First-principles data

We ran r²SCAN on the 193Ir Mössbauer spectrum of ScIrZn$_4$ (#216) and found that its Ir IS vs. Ir metal is -1.24 mm/s and its Mössbauer quadrupole splitting of iridium is 0.00 mm/s.
We ran r²SCAN+rVV10 on AsO2 (Pnma) and found that its phonon contribution to the Helmholtz free energy (T = 50 K) is 74 meV atom⁻¹, its phonon contribution to the Helmholtz free energy (T = 100 K) is 72 meV atom⁻¹, its phonon contribution to the Helmholtz free energy (T = 200 K) is 62 meV atom⁻¹, its phonon contribution to the Helmholtz free energy (T = 298 K) is 45 meV atom⁻¹, its phonon contribution to the Helmholtz free energy (T = 600 K) is -43 meV atom⁻¹ and its phonon contribution to the Helmholtz free energy (T = 1000 K) is -213 meV atom⁻¹.
When Ti5B6 (Cmmm) is calculated with r²SCAN+DMFT at 600 K with a fixed double counting, the DMFT magnetic-ion character of the band-edge states (lesser of the two edge values, 0 if there is no gap or a broad band defines it) is 0.00 %.
We ran r²SCAN on YAlN2 (P3m1) and found that its theoretical min. direct gap is 2.940 eV.
When Al$_4$CO$_4$ (#36) (uniaxial strain ε = +0.5% along [001]) is calculated with LDA (remark: doubtful), the hole eff. mass (directional harmonic avg.) is 6.286 m_0.
We ran r²SCAN on Y2MgNi2 (P4/mbm) and found that its real part of the dielectric constant at a wavelength of 633 nm is -8.7 and its ε″(633 nm) is 18.
When CsMgPuF$_6$ (#74) is calculated with r²SCAN+U, the volume per atom is 17 A^3/atom.
We ran GGA-PBEsol on TiO2 (Pna21) (on the lattice of GeO2) and found that its theoretical band-gap energy is 3.9 eV. When unstrained TiO2 (anatase, I41/amd) is measured, the band gap is 3.23 eV.
We ran r²SCAN+rVV10 shifted to the HSE06 gap on C24H34O6 (C2) and found that its n$_∞$ is 1.66, its optical dielectric constant is 2.77, its real part of the complex refractive index at 589 nm is 1.70, its long-wavelength birefringence is 0.144, its birefringence value (Δn) at λ = 589 nm is 0.164 and its Abbe number is 28.
When Bi$_2$S$_3$ (#166) is calculated with r²SCAN+rVV10, the E$_{vac}$ − E$_{CBM}$ (monolayer) is 5.24 eV, the layer thickness between outermost atomic planes is 6.61 Å, the strain ε of the layer when freed from the bulk is -0.3 %, the bulk interlayer spacing is 9.36 Å and the closest atomic contact between neighboring layers is 3.62 Å.
We ran r²SCAN on LiRh$_3$O$_6$ (#58) and found that its net magnetic moment μ is 0.2 Bohr magnetons per atom.
When n-type carriers in YAG (Y$_3$Al$_5$O$_{12}$) is calculated with HSE, the maximum S²σ/τ at 300 K is 4.1 ×10¹⁰ W/(m K² s), the maximum S²σ/τ at 600 K is 12 ×10¹⁰ W/(m K² s) and the maximum S²σ/τ at 900 K is 16 ×10¹⁰ W/(m K² s).
We ran r²SCAN on ThHg$_2$Cd (#225) and found that its σ$_{abs}$/V for a small spherical nanoparticle in water at λ = 400–700 nm is 18 μm²/μm³ and its σ$_{abs}$/V for a small spherical nanoparticle in water at λ = 700–1350 nm is 4.9 μm²/μm³.
We ran r²SCAN+rVV10 on V$_5$S$_8$ (#149) and found that its second-order elastic constant C$_{11}$ is 190 GPa, its second-order elastic constant C$_{12}$ is 34.9 GPa, its second-order elastic constant C$_{13}$ is 24.0 GPa, its second-order elastic constant C$_{33}$ is 98.4 GPa and its second-order elastic constant C$_{15}$ is -3.0 GPa.
We ran GGA-PBEsol on Ni$_6$Si$_2$B (#189) and found that its resistivity ρ at 300 K is 23 uOhm cm.
When an interstitial lithium atom in monoclinic HfO$_2$ is calculated with HSE (remark: some electrons of Li_i(-1) may be the host's own), the metastable ε(-1/0) − E$_v$ is 5.41 eV and the metastable E$_c$ − ε(-1/0) is 0.28 eV.
We ran r²SCAN+U on CaLaNiO$_4$ (#107) and found that its colour parameter L* is 39, its CIE 1976 a* coordinate is 1, its color parameter b* is -4 and its CIELAB chroma C* is 4.
We ran r²SCAN+rVV10 on Tl2PuO2Cl4 (C2/m) and found that its magnetic moment at the Pu site is 1.62 Bohr magnetons and its magnetic moment at the O site is -0.10 Bohr magnetons.
When Y$_6$NiI$_{10}$ (#2) is calculated with r²SCAN+rVV10 shifted to the HSE06 gap, the index of refraction at 49° to the a-axis for a wavelength of 589 nm is 1.96, the index of refraction at 41° to the a-axis for a wavelength of 589 nm is 2.21 and the refractive index at 589 nm for light polarized at 32° to b is 2.30.
We ran r²SCAN+rVV10 on NiIrSe$_4$ (#10) and found that its enthalpy of formation is -0.3 eV per atom.
We ran GW (G0W0 from HSE06) on 8H-SiC (P63mc) (+3.6% shear strain between [11-20] and [1-100]) and found that its theoretical band-gap energy is 2.5 eV. In experiments on unstrained SiC (8H, P63mc), the band gap is 2.86 eV (indirect, exciton gap).
We ran optB88-vdW on L12 CrPt$_3$ (#221) and found that its enthalpy of formation is -0.2 eV per atom.
We ran r²SCAN on Mg6CdZnO8 (P4/mmm) and found that its rms thermal displacement of O atoms parallel to c at 298 K is 0.070 Å and its root mean square atomic displacement (O, ⊥ c, 298 K) is 0.071 Å.
When LaAuSe (#194) is calculated with r²SCAN+rVV10, the enthalpy of formation is -1.5 eV per atom.
When the 99Ru Mössbauer spectrum of Zr2TaRu (Imm2) is calculated with r²SCAN, the Ru IS vs. Ru metal is 0.01 mm/s, the quadrupole coupling eQV_zz at the Ru site is 0.15 mm/s, the electric field gradient V$_{zz}$ at Ru is 1.97 ×10²¹ V/m² and the EFG asymmetry parameter η at the Ru site is 0.09.
When ZnIrSbO$_6$ (#102) is calculated with r²SCAN shifted to the HSE06 gap, the index of refraction at 589 nm for light polarized perpendicular to the c-axis is 3.61 and the refractive index n$_c$ at 589 nm is 3.63.
When Y4SiPTe2 (P2/m) is calculated with r²SCAN+rVV10, the second-order elastic constant C$_{46}$ is 19.6 GPa.
When MnCoSi$_2$ (#123) is calculated with r²SCAN, the average partial charge on manganese by Bader partitioning is -0.21 e, the average partial charge on cobalt by Bader partitioning is -0.64 e and the average partial charge on silicon by Bader partitioning is 0.43 e.
When Sc$_4$IrGa$_3$ (#123) is calculated with r²SCAN, the unscreened free-carrier plasma energy ħω_p is 3.46 eV, the lowest unscreened intraband plasma energy over electric-field directions is 2.77 eV, the energy of the lowest plasmon mode is 14.42 eV, the Q$_{LSP}$ (−ε′/ε″) at 633 nm is 0.01, the solar absorptivity of the opaque material is 43 % and the light transmittance τ$_v$ of a 10 nm layer is 20 %.
We ran r²SCAN on YPd$_4$Au$_8$ (#139) and found that its enthalpy of formation is -0.3 eV per atom.
We ran PET-OMat-S (machine-learned potential) on LaZn$_3$Al (#107) and found that its c$_{44}$ is 42.46 GPa, its ν$_H$ is 0.278, its longitudinal sound speed in the polycrystalline material is 4.355 km/s, its isotropic aggregate V$_S$ is 2.415 km/s and its Debye temperature from elastic wave velocities is 294.4 K.
We ran r²SCAN on SmTbN$_2$ (#166) and found that its in-plane (ab) hole effective mass is 0.45 m_0 and its m$_h$* (∥ c) is 0.47 m_0.